DFT results

SbRuO3 (Pm-3m) by MACE-MPA-0 (machine-learned potential) → cell volume 62.32 Å³, number of formula units Z 1